Simulation summary

crystal; symmetry; method; result
Ca₂O₉P₂Ti; Cc; r2SCAN; "dimensionless Fröhlich coupling strength for electrons 8.10; average LO phonon energy 62 meV"
F₆PbZn; R3̄; r2SCAN; "dimensionless Fröhlich coupling strength for electrons 3.63; electron-polaron binding energy E_b 151 meV; electron polaron mass 1.5 m_0; Fröhlich polaron coupling constant for holes 8.18; average LO phonon energy 40 meV"
BNaO₈S₂; P2/c; r2SCAN; "dimensionless Fröhlich coupling strength for electrons 2.85; electron-polaron binding energy E_b 194 meV; electron polaron mass 1.1 m_0; Fröhlich polaron coupling constant for holes 7.82; average LO phonon energy 66 meV"
F₂OTe; P2₁; r2SCAN; "dimensionless Fröhlich coupling strength for electrons 6.35; Fröhlich polaron coupling constant for holes 7.78; average LO phonon energy 45 meV"
Sr2ZnAsP; Cmc21; r2SCAN+rVV10 and r2SCAN; "dimensionless Fröhlich coupling strength for electrons 0.532; electron-polaron binding energy E_b 15 meV; electron polaron mass 0.21 m_0; Fröhlich polaron coupling constant for holes 0.863; E_bind of the hole polaron 23 meV; hole polaron effective mass 0.45 m_0"
LaYS3; P21/m; r2SCAN; "dimensionless Fröhlich coupling strength for electrons 1.42; electron-polaron binding energy E_b 49 meV; electron polaron mass 0.64 m_0; Fröhlich polaron coupling constant for holes 1.66; E_bind of the hole polaron 59 meV; hole polaron effective mass 0.91 m_0"
Nd3InS6; Pnnm; r2SCAN; "dimensionless Fröhlich coupling strength for electrons 1.59; electron-polaron binding energy E_b 46 meV; electron polaron mass 0.77 m_0; average LO phonon energy 28 meV"
B₂BaHfO₆; R3̄; r2SCAN; "dimensionless Fröhlich coupling strength for electrons 4.83; electron-polaron binding energy E_b 267 meV; Fröhlich polaron coupling constant for holes 7.94; average LO phonon energy 53 meV"